DFT results

With MACE-MPA-0 (machine-learned potential), we obtain for NbAg (space group P4/nmm) a unit cell volume (8 atoms) of 145.9 Å³.
Calculations on rhombohedral Ga3AlP4 (space group R3m) with PBEsol yield a unit cell volume (hexagonal axes, 24 atoms) of 484.4 Å³.
With PBEsol, we obtain for Al2PAs (space group R-3m) a unit cell volume (hexagonal axes) of 203.9 Å³ and a number of atoms in the cell of 12.
With r²SCAN, we obtain for tetragonal ZrNb (space group P4/nmm) a unit cell volume (4 atoms) of 82.36 Å³.
With HSE06+D3(BJ), we obtain for orthorhombic TeO2 (space group Pmc2_1) a unit cell volume of 179.1 Å³ and a number of atoms in the cell of 12.
With SCAN, we obtain for α-quartz GeO2 (space group P3_121) a unit cell volume (Z = 3) of 121.1 Å³.
With PET-MAD-S 1.6 (machine-learned potential), we obtain for In3AlN3Sb (space group Cm) a unit cell volume of 283.9 Å³ and a number of atoms in the cell of 16.
With r²SCAN+rVV10, we obtain for trigonal SnB2O3H2 (space group P31m) a unit cell volume (Z = 1) of 77.49 Å³ and a volume per atom of 9.687 Å³.
With r²SCAN+rVV10, we obtain for cubic CuSn4S8 (space group F-43m) a unit cell volume (52 atoms) of 1137 Å³.
Calculations on ZnF2 (space group I-42d) with r²SCAN yield a unit cell volume of 281.0 Å³ and a number of atoms in the cell of 12.
Calculations on cubic Ni6Cu2C (space group Fm-3m) with HSE06 yield a unit cell volume (36 atoms) of 371.5 Å³ and a volume per atom of 10.32 Å³.
Calculations on cubic Ba2AlNbO6 (space group Fm-3m) with PET-OMAD-S (machine-learned potential) yield a unit cell volume (Z = 4) of 502.1 Å³.
With r²SCAN, we obtain for monoclinic KRbCd2Ru2Cl12 (space group C2) a unit cell volume of 1042 Å³ and a number of atoms in the cell of 36.
Calculations on cubic perovskite BaTiO3 with r²SCAN yield a unit cell volume of 64.31 Å³, a number of formula units Z of 1 and a volume per atom of 12.86 Å³.
With PBE, we obtain for lacunar spinel AlV4S8 (space group F-43m) a unit cell volume of 908.4 Å³, a number of formula units Z of 4 and a volume per atom of 17.47 Å³.
Calculations on trigonal TaW5 (space group P-3m1) with PBEsol yield a unit cell volume (6 atoms) of 95.71 Å³.